DFT results

Formula & Symmetry & Functional & Result \\
\hline
Sr2Sb2O2Se3 & C2/m, monoclinic & r²SCAN & number of 5s electrons per antimony atom in filled states 1.7; occupied Sb 5s band centre relative to the VBM -8.27 eV; number of 5p electrons per antimony atom in filled states 1.9; occupied Sb 5p band centre relative to the VBM -4.29 eV; number of 2p electrons per oxygen atom in filled states 5.2; occupied O 2p band centre relative to the VBM -4.00 eV \\
FeAs3O9 & Cc & r2SCAN+U & number of 2p electrons per oxygen atom in filled states 5.0; occupied O 2p band centre relative to the VBM -2.58 eV \\
CuNi4N & C2/c, monoclinic & r²SCAN & number of 3d electrons per nickel atom in filled states 8.8; occupied Ni 3d band centre relative to EF -2.02 eV; number of 3d electrons per copper atom in filled states 9.8; occupied Cu 3d band centre relative to EF -2.64 eV; number of 2p electrons per nitrogen atom in filled states 4.2; occupied N 2p band centre relative to EF -7.52 eV \\
La5CaN6 & C2/m, monoclinic & r²SCAN & number of 5d electrons per lanthanum atom in filled states 1.6; occupied La 5d band centre relative to EF -1.62 eV; number of 4f electrons per lanthanum atom in filled states 0.2; occupied La 4f band centre relative to EF -0.97 eV; number of 2p electrons per nitrogen atom in filled states 4.0; occupied N 2p band centre relative to EF -1.14 eV \\
Tl3Ce3InS8 & R-3m & r2SCAN+rVV10 & number of 6s electrons per thallium atom in filled states 1.9; occupied Tl 6s band centre relative to EF -4.63 eV; number of 6p electrons per thallium atom in filled states 0.9; number of 5d electrons per cerium atom in filled states 1.9 \\
C15H8Br2O3 & P-1, triclinic & r2SCAN+rVV10 & number of 2p electrons per carbon atom in filled states 2.6; occupied C 2p band centre relative to the VBM -5.12 eV; number of 1s electrons per hydrogen atom in filled states 0.6; occupied H 1s band centre relative to the VBM -6.24 eV; number of 2p electrons per oxygen atom in filled states 4.5; occupied O 2p band centre relative to the VBM -4.78 eV \\
Al4Ni15Mn & P4/mmm, tetragonal & r²SCAN & number of 3d electrons per manganese atom in filled states 5.7; occupied Mn 3d band centre relative to EF -2.58 eV; number of 3d electrons per nickel atom in filled states 8.8; occupied Ni 3d band centre relative to EF -2.08 eV; number of 3p electrons per aluminum atom in filled states 2.4; occupied Al 3p band centre relative to EF -4.35 eV \\
ScKBr4 & C2/c, monoclinic & r2SCAN+rVV10 & number of 3p electrons per potassium atom in filled states 6.0; occupied K 3p band centre relative to the VBM -12.16 eV; number of 3d electrons per scandium atom in filled states 1.5; number of 4p electrons per bromine atom in filled states 5.5; occupied Br 4p band centre relative to the VBM -1.58 eV \\
CaCrP2O7 & P-1 & r2SCAN+U & number of 3d electrons per chromium atom in filled states 4.4; occupied Cr 3d band centre relative to the VBM -1.37 eV; number of 3p electrons per phosphorus atom in filled states 1.0; occupied P 3p band centre relative to the VBM -7.19 eV; number of 2p electrons per oxygen atom in filled states 4.9; occupied O 2p band centre relative to the VBM -5.06 eV \\
InNb4B2P & P-6m2, hexagonal & r²SCAN & number of 4d electrons per niobium atom in filled states 4.1; occupied Nb 4d band centre relative to EF -2.72 eV; number of 5s electrons per indium atom in filled states 1.1; occupied In 5s band centre relative to EF -5.37 eV; number of 5p electrons per indium atom in filled states 2.1; occupied In 5p band centre relative to EF -2.59 eV \\
CaNiIn & Pnma & r²SCAN & number of 3d electrons per nickel atom in filled states 9.0; occupied Ni 3d band centre relative to EF -1.42 eV; number of 5s electrons per indium atom in filled states 1.5; occupied In 5s band centre relative to EF -5.66 eV; number of 5p electrons per indium atom in filled states 2.8; occupied In 5p band centre relative to EF -2.06 eV \\
SnPd2Tb2 & P4/mbm, tetragonal & r²SCAN & number of 5p electrons per tin atom in filled states 2.9; occupied Sn 5p band centre relative to EF -2.61 eV \\
Al4ZnFe3 & P4/mmm, tetragonal & r²SCAN & number of 3d electrons per iron atom in filled states 6.9; occupied Fe 3d band centre relative to EF -2.84 eV; number of 3d electrons per zinc atom in filled states 9.9; occupied Zn 3d band centre relative to EF -8.29 eV; number of 3p electrons per aluminum atom in filled states 2.6; occupied Al 3p band centre relative to EF -4.50 eV \\
C4H4Br2N2 & P-1 & r2SCAN+rVV10 & number of 4p electrons per bromine atom in filled states 5.0; occupied Br 4p band centre relative to the VBM -3.09 eV \\
CrO5S & Pnma, orthorhombic & r2SCAN+U & number of 3d electrons per chromium atom in filled states 4.0; occupied Cr 3d band centre relative to EF -3.91 eV; number of 3p electrons per sulfur atom in filled states 1.2; occupied S 3p band centre relative to EF -7.83 eV; number of 2p electrons per oxygen atom in filled states 4.8; occupied O 2p band centre relative to EF -4.33 eV \\
NbCrPd6 & P4/mmm & r²SCAN & number of 4d electrons per niobium atom in filled states 3.9; occupied Nb 4d band centre relative to EF -3.31 eV; number of 3d electrons per chromium atom in filled states 4.8; occupied Cr 3d band centre relative to EF -1.51 eV; number of 4d electrons per palladium atom in filled states 9.3; occupied Pd 4d band centre relative to EF -3.11 eV \\